MgRu₂O₈ (P1)
functional: r2SCAN+rVV10
magnetization M: 0.18 μB/atom

Cu₂MgSnTe₄ (I4̄2m)
functional: r2SCAN+rVV10 shifted to the HSE06 gap
calculated energy difference ΔE (absorption onset minus band gap): 0.03 eV
direct absorption onset at α = 10 μm⁻¹: 1.58 eV
α_direct at λ = 589 nm: 25 per μm
maximum theoretical PV efficiency for a 0.5-micrometer-thick absorber (direct absorption only): 29.4 %

CrMn2AlB4 (Pmmm)
functional: r2SCAN
Young's modulus: 330 GPa

LaIrNi (Imma)
functional: PBEsol
v_L (polycrystal): 4.189 km s⁻¹
isotropic aggregate V_S: 1.972 km s⁻¹
Debye temperature Θ_D from the average sound velocity: 256.3 K

BiAl₂Se₄ (P4/nnc), T = 600 K
functional: r2SCAN+rVV10
median group velocity of heat-carrying phonons along the direction of lowest thermal conductivity: 1.2 km s⁻¹
median relaxation time τ of the heat carriers in the most thermally resistive direction: 26 ps

chalcopyrite-type zinc tin antimonide
functional: r2SCAN+rVV10
elongation of the equilibrium crystal shape: 1.01
Wulff shape flatness: 1
largest {hkl} Wulff area fraction: 42 %
area-averaged γ of the equilibrium crystal shape (ECS): 0.676 J/m^2
energy of formation of a 5 nm nanocrystal: 0.079 eV/atom
degree of sphericity of the equilibrium crystal habit: 0.97

P213 PtAl(100) on P2/c ZnWO4(010)
functional: r2SCAN+rVV10
remark: this method failed a lab check: work of separation
ideal work of separation: 1.39 J/m^2

C₂₃H₁₄O (P1̄)
functional: r2SCAN+rVV10
formation energy from the elements: -0.02 eV/atom

L12 TiRh₃ (111) surface, TiRh₃ termination above TiRh₃
functional: r2SCAN
mean of the two principal surface stresses (tension positive): 1.4 N/m

K₄H₃Cl (Cmmm), V_{K}⁰ (next to 1 Cl and 5 H), cell size N_atoms = 48
functional: HSE06
remark: doubtful: the run may have ended in a false, metastable or unconverged electronic or spin state
calculated largest spacing between adjacent energy levels near the Fermi level: 4.608 eV
calculated gap between the highest occupied and lowest unoccupied levels: 0.000 eV
highest spin magnetic moment among all atomic sites: 0.183 μ_B

K₂Na₂PoSe (P4/nmm)
functional: r2SCAN
formation energy from the elements: -1.18 eV/atom

Zr₄AuCu (Cmmm)
functional: PBEsol
remark: without LO-TO splitting
highest phonon wavenumber at q = 0 (without LO–TO splitting): 212 cm^-1